When TaVGa (#74) is calculated with r²SCAN, the states at Fermi level with spin-orbit coupling is 0.61 per eV per atom.

When electrons in the conduction band of LaInGeS₄ (#4) is calculated with HSE06 with spin–orbit coupling, the highest power factor over relaxation time (300 K) is 10 ×10¹⁰ W/(m K² s), the highest power factor over relaxation time (600 K) is 19 ×10¹⁰ W/(m K² s) and the highest power factor over relaxation time (900 K) is 25 ×10¹⁰ W/(m K² s).

When TiFeRuSi (#216) is calculated with r²SCAN, the elastic constant (C11) is 473 GPa, the elastic constant (C12) is 146 GPa and the elastic constant (C44) is 139 GPa.

We ran r2SCAN+rVV10 on the ML MoSe₂/Ag(100) interface and found that its unrelaxed work of separation is 0.789 J/m², its spacing is 2.71 Å and its work function of the contact is 4.361 eV.

We ran r²SCAN on LiMgGa4 (P-6m2) and found that its colour CIELAB (L*) is 83, its colour CIELAB (a*) is -7, its colour CIELAB (b*) is -3 and its colour CIELAB (C*) is 8.

When V₄Mo₃Cr (#123) is calculated with r²SCAN, the log moment slope with log volume is 7.24 and the hydrostatic bulk modulus is 192 GPa.

When Sr₂PtRuO₆ (#12) is calculated with r²SCAN, the rms displacement along one axis at 298 K (Sr) is 0.086 Å, the rms displacement along one axis at 298 K (Pt) is 0.061 Å, the rms displacement along one axis at 298 K (Ru) is 0.061 Å and the rms displacement along one axis at 298 K (O) is 0.088 Å.

When A15 trivanadium silicide (#223) is calculated with r²SCAN, the mean phonon frequency (V) is 210 cm-1 and the mean phonon frequency (Si) is 315 cm-1.

We ran r²SCAN on Ba2Pd3Ga5 (Ibam) and found that its absorption of a small sphere in water (400 to 700 nm) is 27 μm²/μm³ and its absorption of a small sphere in water (700 to 1350 nm) is 4.6 μm²/μm³.

When C on O's site in Cd3(AsO4)2 (P21/c) (site 4e at 0.12 0.56 0.11) is calculated with r2SCAN with HSE06 band edges (remark: further charges may be stable), the transition level above valence band (+4/+2) is 1.86 eV, the transition level below conduction band (+4/+2) is 1.64 eV, the transition level above valence band (+2/+1) is 2.58 eV, the transition level below conduction band (+2/+1) is 0.93 eV, the transition level above valence band (+1/0) is 2.98 eV and the transition level below conduction band (+1/0) is 0.53 eV.

When Pa-3 SrN2O6(111) on Fd-3m Ge(111), fit 3 is calculated with r2SCAN+rVV10 with HSE06 band edges, the valence offset (film less substrate) is -5.12 eV and the conduction offset (film less substrate) is -0.0131 eV.

When Ta on Mo's site in 3R-MoS2 (R3m) (in the growth that favours it most) is calculated with r2SCAN+rVV10 with HSE06 band edges, the formation energy with Fermi level in mid gap is -0.46 eV.

We ran r2SCAN+U on LiCaUF₈ (#82) and found that its shear modulus is 11.1 GPa, its Young's modulus is 30.9 GPa, its Poisson ratio is 0.39, its density is 4.86 g/cm³, its hydrostatic bulk modulus is 47.3 GPa and its universal anisotropy index is 16.

When Ag3Au5 (Cmmm) is calculated with r²SCAN, the interband ε2 (3 eV) is 7.8 and the interband ε2 (5 eV) is 4.3.

We ran HSE06+D3(BJ) on C₂HCl₅ (#62) (+1.6% uniaxial strain parallel to [001]) and found that its computed band gap is 6.1 eV.

We ran HSE06 on ilmenite-type potassium metaantimonate and found that its computed band gap is 4.4 eV.

We ran r²SCAN on K₂RhCl₂F₄ (#139) and found that its energy above hull is 28 meV/atom, its cohesive energy is 3.56 eV/atom and its density is 3.13 g/cm³.

When the (100) face of Cs₂OsCl₅Br (#107) (film thickness 7.3 Å) is calculated with r²SCAN, the largest spin moment on one atom is 1.335 μB.

When the Si(111)/Ni₂Si interface is calculated with r2SCAN with HSE06 band edges (remark: this method failed its lab check), the electron barrier is 0.31 eV and the hole barrier is 0.81 eV. In experiments on Ni2Si on Si, the Schottky barrier for electrons is 0.66 eV (n-type Si).

When Fe₂CrCl₈ (#8) is calculated with r2SCAN+U+rVV10, the energy above hull is 114 meV/atom and the density is 2.70 g/cm³.

When Y₃Mg₂TiS₈ (#166) is calculated with r²SCAN, the energy above hull is 47 meV/atom, the cohesive energy is 5.17 eV/atom and the density is 3.13 g/cm³.

We ran r2SCAN+rVV10 on SrYScTe4 (P2/m) (at 600 K) and found that its lattice thermal conductivity is 1.6 W/(m K), its isotopically pure lattice thermal conductivity is 1.6 W/(m K), its lattice thermal conductivity in 100 nm grains is 1.3 W/(m K), its lattice thermal diffusivity is 1.3 mm²/s, its isochoric heat capacity is 1.20 MJ/(m³ K) and its heat capacity weighted anharmonic linewidth percent of frequency is 3.6.

When the (110) face of Co₃Ni₂Al₅ (#123) (film thickness 8.0 Å) is calculated with r²SCAN, the mean distance to the nearest neighbour is 2.412 Å, the distance between the film's outermost nuclei is 6.171 Å and the shortest distance between two atoms is 2.361 Å.

When Eu on Sr's site in SrTiN2 (P4/nmm) is calculated with r2SCAN with HSE06 band edges, the transition level above valence band (+1/0) is 1.21 eV and the transition level below conduction band (+1/0) is 0.75 eV.

When Zn_{Se} in ordered Mg₀.₅Zn₀.₅Se (#26) (Wyckoff position 2b at (0.5, 0.34, 0.87)) is calculated with DD-RSH-CAM (remark: further charges may be stable), the transition level above valence band (+2/+1) is 2.14 eV, the transition level below conduction band (+2/+1) is 1.66 eV, the transition level above valence band (+1/0) is 2.63 eV, the transition level below conduction band (+1/0) is 1.17 eV, the transition level above valence band (0/-1) is 3.40 eV and the transition level below conduction band (0/-1) is 0.40 eV.

We ran r²SCAN on In3GaAs4 (P3m1) and found that its computed gap between filled and empty levels is 0.000 eV.

We ran r2SCAN+rVV10 shifted to the HSE06 gap on Li2HgPuCl8 (P2/m) and found that its computed onset above band gap is 0.07 eV, its onset of direct absorption at 10 per μm is 3.58 eV, its direct absorption at 589 nm is 0.00 per μm and its efficiency of an ideal solar cell 0.5 μm thick by direct absorption is 13.7 %.

When ZrTi₅ON₅ (#8) (ISPIN = 1) is calculated with r²SCAN, the volume is 10 Å³/atom.

We ran r²SCAN on CaNi₅Ga₂ (#71) and found that its unscreened plasma energy of free electrons is 4.00 eV, its least unscreened plasma energy over polarisations is 2.88 eV, its lowest plasmon is 13.62 eV, its plasmonic quality −ε1/ε2 at 633 nm is 0.43, its sunlight absorbed by an opaque piece is 36 % and its daylight through a 10 nm film is 25 %.

We ran r²SCAN on Sc₆Pt₅ (#71) and found that its absorption of a small sphere in water (400 to 700 nm) is 28 μm²/μm³ and its absorption of a small sphere in water (700 to 1350 nm) is 5.4 μm²/μm³.

We ran HSE06 on LaYO2(O2) (Cm) and found that its formation energy is -3.0 eV/atom.

We ran r2SCAN+rVV10 on Sr₂GaBiSb (#59) and found that its states at the Fermi level per eV per atom of its element (Sb 5p) is 0.11.